Mn2PtAl (space group Pnma); r²SCAN; unit cell volume (Z = 4): 230.9 Å³
CoAuSn8 (space group C222); PBEsol; volume of the unit cell (20 atoms): 491.4 Å³
InMnVBr6 (space group P312); r²SCAN; cell volume (9 atoms): 259.9 Å³
CsWO3(OH) (space group P21); r²SCAN; cell volume V (14 atoms): 254.4 Å³
ZrTiSi2 (space group Pmn21); PBEsol; unit cell volume: 127.4 Å³; number of formula units Z: 2
Pb2Sn2AsSb3 (space group C2/m); PBEsol; volume of the conventional unit cell: 450.4 Å³; number of formula units Z: 2
C2H5Cl (space group P21/c); r2SCAN+rVV10; unit cell volume (32 atoms): 319.7 Å³
Ca3Mg5F16 (space group C2/c); r2SCAN+rVV10; volume of the conventional unit cell: 1118 Å³; number of formula units Z: 4
Rh5Pd4 (space group I4/mmm); r²SCAN; cell volume V: 257.6 Å³; number of atoms in the cell: 18
As3Se4 (space group R-3m); r2SCAN+rVV10; unit-cell volume (hexagonal axes): 477.4 Å³; number of atoms in the cell: 21
Ru2O5 (space group Pnma); r²SCAN; unit cell volume: 298.2 Å³; number of atoms in the cell: 28; volume per atom: 10.65 Å³
NbWAl (space group Imma); N12; unit cell volume (Z = 4): 196.9 Å³; volume per atom: 16.41 Å³
Mg5Zn2O7 (space group I4/mmm); SevenNet-0 (machine-learned potential); unit cell volume (Z = 2): 274.6 Å³
erbium monosilicide (space group Cmcm); r²SCAN; cell volume (Z = 4): 166.6 Å³; volume per atom: 20.82 Å³
Ba3IrO5 (space group I4/mmm); r²SCAN; cell volume: 719.3 Å³; number of formula units Z: 4
Rb4Hf2ZrSn2O12 (space group P-3m1); r²SCAN; cell volume V (21 atoms): 306.0 Å³